Computed values

## MnS2 in R-3m, No. 166
r2SCAN+rVV10 results
cell volume (hexagonal axes, Z = 3): 167.9 Å³

## Sr2LaSbO6 in P2_1/c, No. 14
HSE06 results
cell volume: 300.0 Å³
number of formula units Z: 2
volume per atom: 15.00 Å³

## Ba2CaB2Se5S in P1
PBEsol results
cell volume: 286.0 Å³
number of atoms in the cell: 11

## La2RhCuPb in Pmc2_1, No. 26
r2SCAN results
cell volume: 244.4 Å³
number of atoms in the cell: 10

## LiGaS2 in I-42d, No. 122
HSE06 results
cell volume: 320.5 Å³
number of atoms in the cell: 16
volume per atom: 20.03 Å³

## InCu3O2 in R-3m, No. 166
PBE results
cell volume (hexagonal axes, 18 atoms): 299.7 Å³

## Sc3TcGa2 in P-3m1
r2SCAN results
cell volume: 107.8 Å³
number of atoms in the cell: 6

## Mg5Au in R32, No. 155
LAK results
cell volume (hexagonal axes, Z = 3): 361.4 Å³
volume per atom: 20.08 Å³

## PbTi2HfO6 in R32, No. 155
PBE results
cell volume (hexagonal axes): 362.8 Å³
number of formula units Z: 3

## TaRu3AlZn in I4/mmm, No. 139
PBEsol results
cell volume: 336.4 Å³
number of atoms in the cell: 24
volume per atom: 14.02 Å³

## Mn2Ga2O7 in Fd-3m
r2SCAN+U results
cell volume (Z = 8): 832.5 Å³

## Cu7Ag2 in I4/mmm, No. 139
LDA results
cell volume: 217.3 Å³
number of atoms in the cell: 18